At the PET-OMat-S+D3(BJ) (machine-learned potential) level, BeCdSi2P4 in I-4 shows a unit cell volume (16 atoms) of 295.6 Å³.
At the r2SCAN level, Lu6YOs3 in P4/mmm shows a unit cell volume (Z = 1) of 239.7 Å³.
At the r2SCAN level, LiGdSe₂ in No. 166 shows a unit cell volume (hexagonal axes) of 284.6 Å³ and a number of formula units Z of 3.
According to LAK, CsRb₂Au₃Bi₂ in No. 166 has a unit cell volume (hexagonal axes) of 917.0 Å³ and a number of formula units Z of 3.
According to PET-OMat-S (machine-learned potential), SnPbSi₄C₂Ge₄ in No. 8 has a unit cell volume (Z = 2) of 480.7 Å³ and a volume per atom of 20.03 Å³.
At the WC level, ZrInZn₂ in No. 119 shows a unit cell volume of 145.8 Å³, a number of atoms in the cell of 8 and a volume per atom of 18.22 Å³.
According to r2SCAN, Mg₂HfAu₂Ga₂ in No. 166 has a unit cell volume (hexagonal axes, 21 atoms) of 388.6 Å³ and a volume per atom of 18.50 Å³.
According to r²SCAN+U, Ca₁₂Fe₈Zr₈SnSi₃O₄₈ in No. 82 has a unit cell volume of 2040 Å³ and a number of formula units Z of 2.
According to r²SCAN+rVV10, In₂₄OsAs₇Te₂₄ in No. 8 has a unit cell volume of 3758 Å³ and a number of atoms in the cell of 112.
According to PET-OMat-S (machine-learned potential), Hf₂ZrNbO₈ in No. 115 has a unit cell volume of 134.9 Å³ and a number of atoms in the cell of 12.
At the r²SCAN+D3(BJ) level, Hf₄CuZn₃ in No. 123 shows a unit cell volume of 137.1 Å³, a number of atoms in the cell of 8 and a volume per atom of 17.14 Å³.
At the CHGNet 0.3.0 (machine-learned potential) level, CsCl-type LaAg in Pm-3m shows a unit cell volume (2 atoms) of 56.53 Å³ and a volume per atom of 28.26 Å³.
At the LDA level, VWMnGe in No. 216 (remark: not the ground state; doubtful) shows a unit cell volume (16 atoms) of 207.1 Å³.
According to LDA, SrMg4Ge3 in P4/mmm has a unit cell volume of 174.6 Å³ and a number of atoms in the cell of 8.
According to r²SCAN+rVV10, Sr₈Zn₄Ta₃SbO₂₀F₄ in No. 2 has a unit cell volume (Z = 1) of 507.6 Å³.
At the PBEsol level, KSbTe₂ in No. 160 shows a unit cell volume (hexagonal axes) of 418.7 Å³ and a number of formula units Z of 3.